First-principles data

a-Si₀.₄₅N₀.₃C₀.₂₅ (ρ = 2.381 g/cm³)
functional: r2SCAN+rVV10
remark: a learned potential made the glass
electronic dielectric constant: 5.04
static dielectric constant: 8.71

a-Hf₀.₅₆Nb₀.₄₄O₂.₂₂
functional: r2SCAN+rVV10
remark: a learned potential made the glass
electronic dielectric constant: 4.45
static dielectric constant: 19.6

a-Al₀.₅₉Sr₀.₃₁Si₀.₁O₁.₃₉₅
functional: r2SCAN+rVV10
remark: a learned potential made the glass
electronic dielectric constant: 2.73
static dielectric constant: 9.20

a-Y₀.₃₇Hf₀.₃₃Zr₀.₃O₁.₈₁₅
functional: r2SCAN+rVV10
remark: a learned potential made the glass
electronic dielectric constant: 4.27
static dielectric constant: 21.4

a-Ga₂₀Ge₃₄Se₁₆Te₃₀
functional: r2SCAN+rVV10
remark: a learned potential made the glass
electronic dielectric constant: 14.0
static dielectric constant: 21.8

a-Hf₀.₆₄Zr₀.₂₄Mg₀.₁₂O₁.₈₈
functional: r2SCAN+rVV10
remark: a learned potential made the glass
electronic dielectric constant: 4.35
static dielectric constant: 19.4

amorphous Si50Hf27Al23 oxynitride with 50% N
functional: r2SCAN+rVV10
remark: a learned potential made the glass
electronic dielectric constant: 3.90
static dielectric constant: 11.3

amorphous Ge33S67
functional: r2SCAN+rVV10
remark: a learned potential made the glass
electronic dielectric constant: 4.50
static dielectric constant: 6.34

a-Ge₂₆Se₅₆Te₁₈
functional: r2SCAN+rVV10
remark: a learned potential made the glass
electronic dielectric constant: 8.04
static dielectric constant: 11.4

amorphous Si54Na30Zr16 oxide
functional: r2SCAN+rVV10
remark: a learned potential made the glass
electronic dielectric constant: 2.52
static dielectric constant: 7.57

a-Hf₀.₅₄Sc₀.₂₅La₀.₂₁O₁.₇₇
functional: r2SCAN+rVV10
remark: a learned potential made the glass
electronic dielectric constant: 4.34
static dielectric constant: 21.4

a-As₅S₂₇Se₆₈
functional: r2SCAN+rVV10
remark: a learned potential made the glass
electronic dielectric constant: 6.73
static dielectric constant: 7.80

amorphous Al71Nb29 oxide
functional: r2SCAN+rVV10
remark: a learned potential made the glass
electronic dielectric constant: 3.55
static dielectric constant: 12.9